| Compound | Symmetry | Method | Result |
|---|---|---|---|
| CaV2Al20 | Fd-3m | r2SCAN | EFG tensor eigenvalue Vzz for Ca 0.00 ×10²¹ V/m²; EFG tensor eigenvalue Vzz for V -2.35 ×10²¹ V/m²; asymmetry parameter η of the V EFG tensor 0.00; abs(CQ) for V 2.96 MHz; V NQR frequency ν_NQR (highest line) 0.634 MHz |
| TiRh4Zn3 | P4/mmm | r2SCAN | EFG tensor eigenvalue Vzz for Ti -0.18 ×10²¹ V/m²; asymmetry parameter η of the Ti EFG tensor 0.00; abs(CQ) for Ti 1.05 MHz; Ti NQR frequency ν_NQR (highest line) 0.224 MHz; EFG tensor eigenvalue Vzz for Rh -2.91 ×10²¹ V/m²; asymmetry parameter η of the Rh EFG tensor 0.89 |
| CuSc2B4O10 | P21/c | r2SCAN+U | EFG tensor eigenvalue Vzz for Cu -16.7 ×10²¹ V/m²; asymmetry parameter η of the Cu EFG tensor 0.42; abs(CQ) for Cu 88.8 MHz; Cu NQR frequency ν_NQR (highest line) 45.6 MHz; EFG tensor eigenvalue Vzz for Sc 3.29 ×10²¹ V/m²; asymmetry parameter η of the Sc EFG tensor 0.61 |
| Sr2Au2Zn3 | C2/m | r2SCAN | EFG tensor eigenvalue Vzz for Sr -5.81 ×10²¹ V/m²; asymmetry parameter η of the Sr EFG tensor 0.72; abs(CQ) for Sr 42.9 MHz; Sr NQR frequency ν_NQR (highest line) 6.83 MHz |
| ZnRuO4 | P2/c | r2SCAN | EFG tensor eigenvalue Vzz for Zn -1.76 ×10²¹ V/m²; asymmetry parameter η of the Zn EFG tensor 0.73; abs(CQ) for Zn 5.21 MHz; Zn NQR frequency ν_NQR (highest line) 1.44 MHz; EFG tensor eigenvalue Vzz for Ru -9.73 ×10²¹ V/m²; asymmetry parameter η of the Ru EFG tensor 0.08 |
| YNiIn | P-62m | r2SCAN | EFG tensor eigenvalue Vzz for Y 1.69 ×10²¹ V/m²; asymmetry parameter η of the Y EFG tensor 0.76; EFG tensor eigenvalue Vzz for In -3.89 ×10²¹ V/m²; asymmetry parameter η of the In EFG tensor 0.38; abs(CQ) for In 72.6 MHz; In NQR frequency ν_NQR (highest line) 12.0 MHz |
| La2YPd4Sn3 | P-4m2 | r2SCAN | EFG tensor eigenvalue Vzz for La 6.37 ×10²¹ V/m²; asymmetry parameter η of the La EFG tensor 0.19; abs(CQ) for La 31.7 MHz; La NQR frequency ν_NQR (highest line) 6.78 MHz; EFG tensor eigenvalue Vzz for Y 11.2 ×10²¹ V/m²; asymmetry parameter η of the Y EFG tensor 0.00 |
| (H3O)2KAlF6 | Pa-3 | r2SCAN | EFG tensor eigenvalue Vzz for K 0.63 ×10²¹ V/m²; asymmetry parameter η of the K EFG tensor 0.00; abs(CQ) for K 0.914 MHz; K NQR frequency ν_NQR (highest line) 0.457 MHz; EFG tensor eigenvalue Vzz for Al 0.127 ×10²¹ V/m²; asymmetry parameter η of the Al EFG tensor 0.00 |
| Cu2Ag2Au5 | C2/m | r2SCAN | EFG tensor eigenvalue Vzz for Cu -0.84 ×10²¹ V/m²; asymmetry parameter η of the Cu EFG tensor 0.73; abs(CQ) for Cu 4.47 MHz; Cu NQR frequency ν_NQR (highest line) 2.43 MHz; EFG tensor eigenvalue Vzz for Ag -1.51 ×10²¹ V/m²; asymmetry parameter η of the Ag EFG tensor 0.79 |
| Lu5Pd2In4 | Pbam | r2SCAN | EFG tensor eigenvalue Vzz for Pd 9.29 ×10²¹ V/m²; asymmetry parameter η of the Pd EFG tensor 0.45; abs(CQ) for Pd 148 MHz; Pd NQR frequency ν_NQR (highest line) 42.9 MHz |
| Y2Ru2Sn | Immm | r2SCAN | EFG tensor eigenvalue Vzz for Y -6.11 ×10²¹ V/m²; asymmetry parameter η of the Y EFG tensor 0.38; EFG tensor eigenvalue Vzz for Ru 1.35 ×10²¹ V/m²; asymmetry parameter η of the Ru EFG tensor 0.63; abs(CQ) for Ru 15.0 MHz; Ru NQR frequency ν_NQR (highest line) 4.23 MHz |
| La5AuTe4 | I4/m | r2SCAN+rVV10 | EFG tensor eigenvalue Vzz for Te 3.71 ×10²¹ V/m²; asymmetry parameter η of the Te EFG tensor 0.95 |